| formula | symmetry | method | remark | result |
|---|---|---|---|---|
| ZrWN$_{2}$ | P4/mmm | DFT-PBE | - | cell volume V 44.55 Å³; number of atoms in the cell 4 |
| Mg3V2O8 | Cmce | DFT-r2SCAN | - | cell volume V 572.0 Å³; number of formula units Z 4 |
| Th2Po | P4/nmm | r²SCAN+rVV10 | - | cell volume V 192.9 Å³; number of formula units Z 2; volume per atom 32.15 Å³ |
| In$_{3}$GaP$_{2}$Sb$_{2}$ | R3m | SG4 | - | cell volume V (hexagonal axes) 676.4 Å³; number of formula units Z 3 |
| ordered In$_{0.8}$Al$_{0.2}$P$_{0.6}$Sb$_{0.4}$ | R3m | DFT-PBEsol | - | cell volume V (hexagonal axes, 30 atoms) 834.7 Å³ |
| Cd4SeS3 | Cmmm | SevenNet-0 (machine-learned potential) | - | cell volume V (16 atoms) 345.2 Å³ |
| SiC$_{3}$ | P$\bar{4}$m2 | revPBE | - | cell volume V 32.72 Å³; number of atoms in the cell 4 |
| Na$_{4}$PdS$_{3}$ | Immm | optB86b-vdW | - | cell volume V 325.1 Å³; number of formula units Z 2; volume per atom 20.32 Å³ |
| RbCl3 | R-3m | DFT-PBEsol | - | cell volume V (hexagonal axes, 12 atoms) 510.7 Å³ |
| USbN | I4/mmm | r²SCAN+rVV10 | - | cell volume V (Z = 4) 254.4 Å³ |
| Zr$_{3}$CdN | Pm$\bar{3}$m | DFT-r2SCAN | - | cell volume V 90.95 Å³; number of atoms in the cell 5 |
| CdHg$_{3}$ZnS$_{5}$ | R3m | r²SCAN+rVV10 | - | cell volume V (hexagonal axes) 725.0 Å³; number of formula units Z 3; volume per atom 24.17 Å³ |
| Dy$_{2}$Si$_{9}$B$_{36}$C | Cm | DFT-r2SCAN | - | cell volume V (96 atoms) 969.6 Å³; volume per atom 10.10 Å³ |
| CdMg$_{4}$O$_{5}$ | I$\bar{4}$m2 | PET-OMat-S (machine-learned potential) | - | cell volume V 262.6 Å³; number of formula units Z 2 |
| GeS | Cmcm | DFT-PBE | - | cell volume V (Z = 4) 170.3 Å³ |
| ScGaO$_{3}$ | Pna2$_{1}$ | DFT-r2SCAN | - | cell volume V 452.4 Å³; number of formula units Z 8 |
| Hf$_{4}$Zr$_{2}$Sn$_{3}$N$_{4}$ | P3m1 | DFT-r2SCAN | - | cell volume V (13 atoms) 207.3 Å³ |
| Si2C3 | C2/m | DFT-HSE06 | - | cell volume V 196.2 Å³; number of formula units Z 4 |
| Ba$_{2}$ZrTiO$_{6}$ | Pmm2 | DFT-r2SCAN | - | cell volume V 139.9 Å³; number of formula units Z 1 |
| ZnAl$_{2}$GeO$_{6}$ | I4/m | DFT-PBEsol | - | cell volume V 213.5 Å³; number of formula units Z 2 |
| orthorhombic B$_4$Ni$_4$Zn | Immm | DFT-r2SCAN | - | cell volume V 154.3 Å³; number of atoms in the cell 18 |
| Ta$_{2}$WMo$_{8}$ | C2/m | DFT-r2SCAN | - | cell volume V 352.7 Å³; number of atoms in the cell 22 |
| Na$_{3}$LuI$_{6}$ | R3 | DFT-HSE06 | - | cell volume V (hexagonal axes) 1174 Å³; number of atoms in the cell 30 |
| ScAgCd$_{2}$ | Fm$\bar{3}$m | DFT-r2SCAN | - | cell volume V 314.5 Å³; number of formula units Z 4 |
| ordered HgS$_{0.25}$Te$_{0.75}$ | Cm | DFT-r2SCAN | doubtful: two programs disagree under PBEsol | cell volume V (16 atoms) 527.2 Å³ |
| PbScInTeSe$_{6}$ | C2 | r²SCAN+rVV10 | - | cell volume V 565.8 Å³; number of formula units Z 2 |
| double perovskite Ba$_{2}$NiMoO$_{6}$ | - | DFT-r2SCAN | - | cell volume V (40 atoms) 521.6 Å³; volume per atom 13.04 Å³ |
| RbB$_{3}$S$_{5}$ | P1 | DFT-HSE06 | - | cell volume V (9 atoms) 202.9 Å³ |
| Sr$_{2}$AuCu | Fm$\bar{3}$m | DFT-HSE06 | - | cell volume V (16 atoms) 454.5 Å³; volume per atom 28.41 Å³ |
| Sn3(PO4)P | P3 | r²SCAN+rVV10 | - | cell volume V (Z = 1) 185.4 Å³ |
| PuCdSb$_{2}$ | P4/nmm | r²SCAN+rVV10 | - | cell volume V 205.4 Å³; number of atoms in the cell 8; volume per atom 25.68 Å³ |
| ordered Cd$_{0.75}$Hg$_{0.25}$Te | P$\bar{4}$3m | DFT (LDA) | - | cell volume V 269.1 Å³; number of atoms in the cell 8 |